Calculated properties

Q: What does r2SCAN give for monoclinic La3RhSi3 in C2/m?
A: The conventional cell volume (Z = 4) is 667.2 Å³ and the volume per atom is 23.83 Å³.

Q: What does LDA give for TaMo in Cmmm?
A: The volume of the unit cell is 63.90 Å³ and the number of formula units Z is 2.

Q: What does r2SCAN give for monoclinic PdAu2F8 in P21/c?
A: The unit cell volume (22 atoms) is 315.9 Å³.

Q: What does r2SCAN+U give for 4H-BaMnO3 in P63/mmc?
A: The cell volume (20 atoms) is 254.8 Å³.

Task: estimate the MACE-MPA-0 (machine-learned potential) result for tetragonal CuVO2S in P4/mmm.
Answer: unit cell volume (5 atoms) 69.89 Å³

Task: estimate the r2SCAN0 result for monoclinic Ca7Mg16BeF48 in Cm.
Answer: conventional cell volume (144 atoms) 1836 Å³ and volume per atom 12.75 Å³

Q: What does LDA give for tetragonal VZn2Al in P4/mmm?
A: The unit cell volume is 52.52 Å³ and the number of formula units Z is 1.

Q: What does PBEsol give for orthorhombic VMoPt4 in Pmmm?
A: The cell volume V (6 atoms) is 87.20 Å³.

Q: What does r2SCAN+rVV10 give for PbSb2O6-type CaSb2O6 in P-31m?
A: The volume of the conventional unit cell (Z = 1) is 118.8 Å³ and the volume per atom is 13.20 Å³.

Q: What does LDA give for In4Se3S in Pm-3m?
A: The conventional cell volume is 186.9 Å³ and the number of atoms in the cell is 8.

Task: estimate the PBEsol result for orthorhombic Zr2NiSi in Amm2.
Answer: unit cell volume (8 atoms) 136.0 Å³

Q: What does r2SCAN+U give for orthorhombic Y4Cu4O9 in Pmm2?
A: The unit cell volume (Z = 2) is 494.7 Å³.

Task: estimate the r2SCAN result for orthorhombic Pd5AuSn4 in Immm.
Answer: unit cell volume 386.0 Å³ and number of formula units Z 2

Task: estimate the SevenNet-l3i5 (machine-learned potential) result for KAg2AsO4 in I-42m.
Answer: volume of the unit cell 259.7 Å³, number of atoms in the cell 16 and volume per atom 16.23 Å³

Q: What does r2SCAN+U give for Ba2GdMoO6 in C2/m?
A: The unit cell volume is 303.2 Å³, the number of formula units Z is 2 and the volume per atom is 15.16 Å³.

Task: estimate the r2SCAN result for Rh2CuGa in Fm-3m.
Answer: unit-cell volume 209.2 Å³ and number of atoms in the cell 16